Simulation summary

formula & space group & method & result \\
\hline
Pd$_3$Ta & #11 & PET-MAD-S 1.6 (machine-learned potential) & cell volume (Z = 4) 243.4 Å³ \\
InBa$_2$O$_4$ & #139 & r2SCAN meta-GGA & conventional cell volume (Z = 2) 237.2 Å³ \\
Sb$_2$S$_3$ & #166 & r²SCAN+D3(BJ) & volume of the conventional unit cell (hexagonal axes, 15 atoms) 362.4 Å³; volume per atom 24.16 Å³ \\
InFe$_7$N$_2$ & #225 & r2SCAN meta-GGA & conventional cell volume 456.0 Å³; number of formula units Z 4 \\
CrTlS$_2$ & #160 & r²SCAN+rVV10 & conventional cell volume (hexagonal axes, 12 atoms) 244.3 Å³ \\
WSe3O12 & R-3 & r2SCAN meta-GGA & volume of the unit cell (hexagonal axes) 487.9 Å³; number of formula units Z 3; volume per atom 10.16 Å³ \\
AgNbZr & #129 & r2SCAN meta-GGA & unit-cell volume (6 atoms) 115.4 Å³; volume per atom 19.23 Å³ \\
Ag$_2$BrCl & #166 & r²SCAN+rVV10 & unit-cell volume (hexagonal axes) 265.9 Å³; number of formula units Z 3 \\
B$_6$NAs$_5$ & #25 & GFN1-xTB (tight binding) & conventional cell volume (12 atoms) 141.9 Å³ \\
Mg2La4TlGaN2 & I4/mmm & PET-OMat-S (machine-learned potential) & cell volume V 470.8 Å³; number of formula units Z 2 \\
Ga$_2$BeS$_4$ & #82 & HSEsol & unit cell volume (14 atoms) 261.2 Å³ \\
InP$_3$O$_9$ & #9 & MACE-MPA-0+D3(BJ) (machine-learned potential) & conventional cell volume 698.9 Å³; number of atoms in the cell 52 \\
WNbC2 & Pmm2 & MACE-MPA-0 (machine-learned potential) & conventional cell volume 43.74 Å³; number of atoms in the cell 4; volume per atom 10.94 Å³ \\
Hg$_2$Cd$_3$S$_3$Se$_2$ & #160 & Stillinger-Weber (force field) & unit-cell volume (hexagonal axes) 782.6 Å³; number of formula units Z 3 \\
Bi$_2$SeSI$_2$ & #26 & PET-MAD-S 1.6 (machine-learned potential) & volume of the conventional unit cell (Z = 2) 406.4 Å³ \\
Mo$_2$In$_{18}$TeO$_{36}$ & #147 & HSE06 hybrid DFT & cell volume 697.1 Å³; number of atoms in the cell 57 \\
Ca2AuO2Br & R-3m & BEEF-vdW & cell volume V (hexagonal axes, Z = 3) 374.9 Å³ \\
SrO$_3$ & #41 & r2SCAN meta-GGA & unit cell volume (Z = 4) 228.0 Å³ \\
Sn2ZnN & P63/mmc & MS0 & cell volume (8 atoms) 141.0 Å³; volume per atom 17.62 Å³ \\
AgK$_2$RbO$_2$ & #139 & PET-OMat-S (machine-learned potential) & cell volume V (12 atoms) 290.2 Å³; volume per atom 24.19 Å³ \\
Ag2MnCO2F6 & C2/m & r2SCAN meta-GGA & unit cell volume 316.1 Å³; number of formula units Z 2; volume per atom 13.17 Å³ \\
Ni$_3$Ti$_3$GeSi$_2$ & #174 & GGA-PBE & unit cell volume 121.3 Å³; number of formula units Z 1 \\
Sc3Hg4C & Immm & r2SCAN meta-GGA & volume of the conventional unit cell 325.4 Å³; number of atoms in the cell 16; volume per atom 20.34 Å³ \\
Pt$_2$ReTi$_3$ & #123 & PET-OMat-S (machine-learned potential) & unit cell volume (6 atoms) 93.87 Å³ \\
SnSrF$_6$ & #148 & r²SCAN0 & conventional cell volume (hexagonal axes, Z = 3) 483.1 Å³ \\
Y2Cu3GaGe4 & P-4m2 & r2SCAN meta-GGA & volume of the unit cell 173.3 Å³; number of atoms in the cell 10 \\
W & #227 & EAM (force field) & unit cell volume 405.7 Å³; number of atoms in the cell 24; volume per atom 16.90 Å³ \\
Sr2Ir3PtSn4 & P-4m2 & r2SCAN meta-GGA & volume of the unit cell (Z = 1) 224.9 Å³ \\
Al$_4$Ni$_{12}$PtY$_6$ & #229 & GGA-PBE & unit cell volume 736.0 Å³; number of formula units Z 2 \\
CaPtSi3 & I4mm & GGA-PBE & conventional cell volume (10 atoms) 179.0 Å³; volume per atom 17.90 Å³ \\
AlAu$_2$Zr & #225 & HSE06 hybrid DFT & cell volume (Z = 4) 288.1 Å³ \\
Bi$_4$Cd$_2$Ba$_2$Li & #64 & r²SCAN+rVV10 & unit-cell volume (Z = 4) 1106 Å³ \\